Simulation summary

Calculations on ScZr4Te8 (R-3m) with r²SCAN+rVV10 yield a Sc 3d orbital occupancy per atom of 1.9, a mean energy of the filled scandium 3d states measured from the Fermi level of -3.10 eV, a Zr 4d orbital occupancy per atom of 3.0, a mean energy of the filled zirconium 4d states measured from the Fermi level of -3.00 eV, a Te 5s orbital occupancy per atom of 1.8 and a mean energy of the filled tellurium 5s states measured from the Fermi level of -11.75 eV.

Calculations on Sr2Ga3Ge (Fmmm) with r²SCAN yield a Ge 4p orbital occupancy per atom of 3.3 and a mean energy of the filled germanium 4p states measured from the Fermi level of -2.65 eV.

Calculations on KHg2InSe4 (I222) with r²SCAN+rVV10 yield a K 3p orbital occupancy per atom of 6.0, a potassium 3p band centre (filled states only, valence band top at zero) of -12.78 eV, a Hg 5d orbital occupancy per atom of 9.9, a mercury 5d band centre (filled states only, valence band top at zero) of -6.43 eV, an In 5s orbital occupancy per atom of 1.0 and an indium 5s band centre (filled states only, valence band top at zero) of -5.55 eV.

Calculations on Sr2Au3Al4Sn (P-4m2) with r²SCAN yield an Au 5d orbital occupancy per atom of 9.6, a mean energy of the filled gold 5d states measured from the Fermi level of -5.35 eV, an Al 3p orbital occupancy per atom of 2.5, a mean energy of the filled aluminum 3p states measured from the Fermi level of -3.00 eV, a Sn 5s orbital occupancy per atom of 1.3 and a mean energy of the filled tin 5s states measured from the Fermi level of -7.88 eV.

Calculations on Ba3BiO6 (P21/c) with r²SCAN yield a Ba 5p orbital occupancy per atom of 5.9, a mean energy of the filled barium 5p states measured from the Fermi level of -10.43 eV, a Bi 6s orbital occupancy per atom of 1.0, a mean energy of the filled bismuth 6s states measured from the Fermi level of -7.75 eV, a Bi 6p orbital occupancy per atom of 1.1 and a mean energy of the filled bismuth 6p states measured from the Fermi level of -3.16 eV.

With r²SCAN+rVV10, we obtain for monoclinic C4H10N2O (P21/c) a N 2p orbital occupancy per atom of 4.1 and a nitrogen 2p band centre (filled states only, valence band top at zero) of -4.81 eV.

Calculations on hexagonal LuOs3B2 (P6/mmm) with r²SCAN yield a Lu 5d orbital occupancy per atom of 2.1, a mean energy of the filled lutetium 5d states measured from the Fermi level of -2.79 eV, a Lu 4f orbital occupancy per atom of 14, a mean energy of the filled lutetium 4f states measured from the Fermi level of -4.50 eV, an Os 5d orbital occupancy per atom of 6.9 and a mean energy of the filled osmium 5d states measured from the Fermi level of -3.20 eV.

With r²SCAN, we obtain for orthorhombic Mn2FeSn (Imm2) a Sn 5p orbital occupancy per atom of 3.5 and a mean energy of the filled tin 5p states measured from the Fermi level of -3.85 eV.

Calculations on Sr2YFe2AlO7 (Ima2) with r²SCAN+U yield an Y 4d orbital occupancy per atom of 1.2, an yttrium 4d band centre (filled states only, valence band top at zero) of -4.20 eV, a Fe 3d orbital occupancy per atom of 6.2, an iron 3d band centre (filled states only, valence band top at zero) of -3.71 eV, an Al 3p orbital occupancy per atom of 0.7 and an aluminum 3p band centre (filled states only, valence band top at zero) of -5.17 eV.

Calculations on rhombohedral RbTlIn2I6 (R3) with r²SCAN+rVV10 yield a Rb 4p orbital occupancy per atom of 6.0, a rubidium 4p band centre (filled states only, valence band top at zero) of -11.01 eV, a Tl 6s orbital occupancy per atom of 2.0, a thallium 6s band centre (filled states only, valence band top at zero) of -4.82 eV, a Tl 6p orbital occupancy per atom of 0.8 and an In 5s orbital occupancy per atom of 1.5.

Calculations on tetragonal Lu2Cu2O2SeS (P4mm) with r²SCAN yield an O 2p orbital occupancy per atom of 4.9, an oxygen 2p band centre (filled states only, valence band top at zero) of -4.27 eV, a Se 4p orbital occupancy per atom of 4.9, a selenium 4p band centre (filled states only, valence band top at zero) of -3.39 eV, a S 3p orbital occupancy per atom of 4.9 and a sulfur 3p band centre (filled states only, valence band top at zero) of -4.20 eV.

Calculations on hexagonal Th2ScAl3 (P63/mmc) with r²SCAN yield a Th 6d orbital occupancy per atom of 3.0, a mean energy of the filled thorium 6d states measured from the Fermi level of -1.83 eV, a Th 5f orbital occupancy per atom of 0.4, a mean energy of the filled thorium 5f states measured from the Fermi level of -1.06 eV, a Sc 3d orbital occupancy per atom of 1.8 and a mean energy of the filled scandium 3d states measured from the Fermi level of -1.33 eV.

With r²SCAN+rVV10, we obtain for monoclinic C8H20N2O2S (C2/c) a C 2p orbital occupancy per atom of 3.1, a carbon 2p band centre (filled states only, valence band top at zero) of -3.98 eV, a H 1s orbital occupancy per atom of 0.7, a hydrogen 1s band centre (filled states only, valence band top at zero) of -4.84 eV, an O 2p orbital occupancy per atom of 4.8 and an oxygen 2p band centre (filled states only, valence band top at zero) of -3.23 eV.

Calculations on NaAsTeO6 (P-31c) with r²SCAN yield a Te 5p orbital occupancy per atom of 1.3, a tellurium 5p band centre (filled states only, valence band top at zero) of -4.88 eV, an O 2p orbital occupancy per atom of 4.9 and an oxygen 2p band centre (filled states only, valence band top at zero) of -2.03 eV.

Calculations on orthorhombic Zr2AlB2 (Cmmm) with r²SCAN yield a Zr 4d orbital occupancy per atom of 3.1, a mean energy of the filled zirconium 4d states measured from the Fermi level of -2.99 eV, an Al 3p orbital occupancy per atom of 2.1, a mean energy of the filled aluminum 3p states measured from the Fermi level of -3.37 eV, a B 2p orbital occupancy per atom of 2.5 and a mean energy of the filled boron 2p states measured from the Fermi level of -4.25 eV.

Calculations on GaGeSb (P-3m1) with r²SCAN+rVV10 yield a Ge 4p orbital occupancy per atom of 2.6, a mean energy of the filled germanium 4p states measured from the Fermi level of -3.88 eV, a Sb 5s orbital occupancy per atom of 1.4, a mean energy of the filled antimony 5s states measured from the Fermi level of -9.72 eV, a Sb 5p orbital occupancy per atom of 3.3 and a mean energy of the filled antimony 5p states measured from the Fermi level of -3.13 eV.

With r²SCAN, we obtain for hexagonal Hf3PtCu2Zn3 (P-62m) a Zn 3d orbital occupancy per atom of 9.9 and a mean energy of the filled zinc 3d states measured from the Fermi level of -7.30 eV.

With r²SCAN, we obtain for hexagonal Lu5Ni19B6 (P6/mmm) a B 2p orbital occupancy per atom of 2.7 and a mean energy of the filled boron 2p states measured from the Fermi level of -4.58 eV.

With r²SCAN, we obtain for Ca2RhCuGa (Imm2) a Ga 4p orbital occupancy per atom of 2.8 and a mean energy of the filled gallium 4p states measured from the Fermi level of -2.57 eV.

Calculations on Ce3EuO4Br4 (P4mm) with r²SCAN+rVV10 yield a Eu 4f orbital occupancy per atom of 6.6, a mean energy of the filled europium 4f states measured from the Fermi level of -0.65 eV, an O 2p orbital occupancy per atom of 4.7, a mean energy of the filled oxygen 2p states measured from the Fermi level of -4.19 eV, a Br 4p orbital occupancy per atom of 5.4 and a mean energy of the filled bromine 4p states measured from the Fermi level of -3.97 eV.

With r²SCAN, we obtain for monoclinic Sc2ZrAu3 (P2/m) a Sc 3d orbital occupancy per atom of 1.9, a mean energy of the filled scandium 3d states measured from the Fermi level of -2.34 eV, a Zr 4d orbital occupancy per atom of 3.2, a mean energy of the filled zirconium 4d states measured from the Fermi level of -2.23 eV, an Au 5d orbital occupancy per atom of 9.6 and a mean energy of the filled gold 5d states measured from the Fermi level of -5.23 eV.

With r²SCAN, we obtain for hexagonal TiNiAs (P-62m) an As 4p orbital occupancy per atom of 3.9 and a mean energy of the filled arsenic 4p states measured from the Fermi level of -5.14 eV.

Calculations on monoclinic indium tantalate (C2/m) with r²SCAN yield an O 2p orbital occupancy per atom of 4.9 and an oxygen 2p band centre (filled states only, valence band top at zero) of -2.15 eV.

Calculations on monoclinic Rb2CeAcTe4 (P2/m) with r²SCAN+rVV10 yield a Rb 4p orbital occupancy per atom of 6.0, a rubidium 4p band centre (filled states only, valence band top at zero) of -11.41 eV, a Ce 5d orbital occupancy per atom of 1.7, a Ce 4f orbital occupancy per atom of 1.2, a cerium 4f band centre (filled states only, valence band top at zero) of -0.14 eV and an Ac 6d orbital occupancy per atom of 1.8.